Computed values

tetragonal Ga5 Np1 Rh1 (No. 123) | DFT-r2SCAN | net moment per formula unit 0.00 μB
triclinic Ge5 Pt7 Sb2 Ti5 W1 (No. 1) | DFT-r2SCAN | net moment per formula unit 0.00 μB